Simulation summary

With r2SCAN, we obtain for MnCo$_2$Sn [Fm-3m, no. 225] a magnetic moment per formula unit of 5.22 μB.